Simulation summary

YBiFe2O6 [R3] | r2SCAN+U | CV,m at 50 K 33 J/(mol K) | CV,m at 100 K 86 J/(mol K) | CV,m at 200 K 165 J/(mol K) | CV,m at 298 K 202 J/(mol K) | CV,m at 600 K 236 J/(mol K) | CV,m at 1000 K 244 J/(mol K)
Y10RhAl3 [P63/mmc] | r2SCAN meta-GGA | CV,m at 50 K 139 J/(mol K) | CV,m at 100 K 259 J/(mol K) | CV,m at 200 K 322 J/(mol K) | CV,m at 298 K 336 J/(mol K) | CV,m at 600 K 346 J/(mol K) | CV,m at 1000 K 349 J/(mol K)
UBr2Cl2 [C2/m] | r2SCAN+rVV10 | CV,m at 50 K 57.5 J/(mol K) | CV,m at 100 K 91.5 J/(mol K) | CV,m at 200 K 113.5 J/(mol K) | CV,m at 298 K 119.5 J/(mol K) | CV,m at 600 K 123.5 J/(mol K) | CV,m at 1000 K 124.0 J/(mol K)
SbO2F [Cc] | r2SCAN meta-GGA | CV,m at 50 K 9.2 J/(mol K) | CV,m at 100 K 31.2 J/(mol K) | CV,m at 200 K 61.2 J/(mol K) | CV,m at 298 K 75.6 J/(mol K) | CV,m at 600 K 91.6 J/(mol K) | CV,m at 1000 K 96.8 J/(mol K)
BaSr2Bi2 [P-3m1] | r2SCAN+rVV10 | CV,m at 50 K 81.5 J/(mol K) | CV,m at 100 K 110.5 J/(mol K) | CV,m at 200 K 121.0 J/(mol K) | CV,m at 298 K 123.0 J/(mol K) | CV,m at 600 K 124.5 J/(mol K) | CV,m at 1000 K 124.5 J/(mol K)
Te2SO7 [Pmn21] | r2SCAN+rVV10 | CV,m at 50 K 39 J/(mol K) | CV,m at 100 K 85 J/(mol K) | CV,m at 200 K 141 J/(mol K) | CV,m at 298 K 175 J/(mol K) | CV,m at 600 K 222 J/(mol K) | CV,m at 1000 K 238 J/(mol K)
elemental chromium (Cr) [Pm-3n] | r2SCAN meta-GGA | CV,m at 50 K 1.8 J/(mol K) | CV,m at 100 K 9.5 J/(mol K) | CV,m at 200 K 18.9 J/(mol K) | CV,m at 298 K 21.9 J/(mol K) | CV,m at 600 K 24.1 J/(mol K) | CV,m at 1000 K 24.7 J/(mol K); vs experiment: Cr (phase not stated): heat capacity = 23.3 J/(mol K) (high-density electrodeposit from fused salt)
chalcopyrite CdSnSb2 | r2SCAN+rVV10 | CV,m at 50 K 47.6 J/(mol K) | CV,m at 100 K 77.6 J/(mol K) | CV,m at 200 K 93.2 J/(mol K) | CV,m at 298 K 96.8 J/(mol K) | CV,m at 600 K 98.8 J/(mol K) | CV,m at 1000 K 99.6 J/(mol K)